Calculated properties

| Crystal | Symmetry | System | Theory | Average volume per atom [Å^3/atom] |
|---|---|---|---|---|
| ZrTi$_2$Si$_2$ | P4/mbm | -1% uniaxial deformation along [001] | PET-OMat-S (machine-learned potential) | 16.3 |